Calculated properties

r2SCAN predicts that rhombohedral GeS [R3m] (remark: doubtful: it relaxed to a cell whose proportions differ from the given one's by over 8%) has a volume of the unit cell (hexagonal axes) of 127.7 Å³, a number of formula units Z of 3 and a volume per atom of 21.28 Å³.
r²SCANh predicts that orthorhombic Cu2Cs3I5 [Pnma] has a volume of the unit cell of 1745 Å³ and a number of atoms in the cell of 40.
r2SCAN predicts that orthorhombic Ti2HfSi6 [Cmcm] has a volume of the unit cell of 535.7 Å³, a number of atoms in the cell of 36 and a volume per atom of 14.88 Å³.
PBE gives orthorhombic ordered InTe0.5S0.5 [Pmn21] a volume of the unit cell of 246.5 Å³ and a number of atoms in the cell of 8.
r2SCAN predicts that cubic GaTl2LiF6 [Fm-3m] has a volume of the unit cell (40 atoms) of 552.8 Å³.
r2SCAN predicts that tetragonal AgSc2 [I4/mmm] has a volume of the unit cell of 131.9 Å³ and a number of formula units Z of 2.
HSE06 predicts that rhombohedral AgSmO2 [R-3m] has a volume of the unit cell (hexagonal axes, Z = 3) of 213.4 Å³.
r²SCAN+rVV10 predicts that YBi2SbTe6 [P4/mmm] has a volume of the unit cell of 362.6 Å³ and a number of atoms in the cell of 10.
r2SCAN gives rhombohedral Ga2CaAs2 [R-3m] a volume of the unit cell (hexagonal axes, Z = 3) of 345.9 Å³.
r2SCAN predicts that monoclinic Zr2HfO [C2/c] has a volume of the unit cell of 283.2 Å³ and a number of atoms in the cell of 16.
r²SCAN+rVV10 predicts that Pb(OH)I [Pnma] has a volume of the unit cell of 341.6 Å³, a number of formula units Z of 4 and a volume per atom of 21.35 Å³.
r2SCAN gives trigonal GaMgTlCl6 [P312] a volume of the unit cell of 249.3 Å³, a number of atoms in the cell of 9 and a volume per atom of 27.70 Å³.